First-principles data

sodium cerium tantalum oxide (NaCe$_{2}$TaO$_{6}$) (P2$_{1}$/c, monoclinic) by r²SCAN+U => net moment 2.0 μB/formula unit
calcium copper nitride (Ca$_{2}$Cu$_{5}$N$_{3}$) (P1, triclinic) by r2SCAN (remark: the magnetic order is undecided) => net moment 0.06 μB per formula unit
intermetallic CoPt$_{2}$Ni (Cmmm, orthorhombic) by r2SCAN => total magnetic moment 3.78 μB/formula unit
lead palladium neptunium oxide (PbPdNpO$_{6}$) (P$\bar{3}$1c, trigonal) by r2SCAN => magnetic moment 0.00 μB/formula unit